[r²SCAN+rVV10] europium arsenate (I4_1/amd, no. 141): heat of formation = -2.35 eV per atom
[r²SCAN+U] CdNiTeO6 (R3, no. 146): heat of formation = -1.10 eV per atom
[r²SCAN+U+rVV10] MoSbCl8 (Immm, no. 71): total magnetic moment per atom = 0.00 μB per atom
[PET-OMat-S (machine-learned potential)] FePt2Ni (Pmmm, no. 47): bulk modulus = 192 GPa
[r²SCAN+U, harmonic] LuTiO3 (Pnma): lowest ω_opt(Γ) (r2SCAN+U, < 0 if imaginary) = 78 1/cm, r2SCAN+U maximum zone-center phonon frequency without the nonanalytic correction = 642 1/cm, minimum phonon frequency over cell-doubling q-points calculated with r2SCAN+U (negative values indicate imaginary modes) = 61 1/cm, largest imaginary phonon frequency (r2SCAN+U, reported as negative, 0 if none) = 0 1/cm, phonon ω_max (r2SCAN+U) = 668 1/cm, r²SCAN+U mean phonon frequency ⟨ω⟩ = 334 1/cm
[r²SCAN+rVV10] AgFeS2 (I-42d): total magnetic moment per atom = 0.00 μB per atom
[PET-MAD-S 1.6 (machine-learned potential)] NaNO2 (Imm2), +0.75% shear strain between [010] and [100]: strain energy Es = 0.079 meV atom⁻¹, shear stress τ = 0.169 GPa
[r²SCAN] Li2Th2CAs2 (R-3m, no. 166): mass density = 7.23 g/cm³, energy relative to the most stable decomposition products = 135 meV atom⁻¹, cohesive energy per atom = 4.94 eV per atom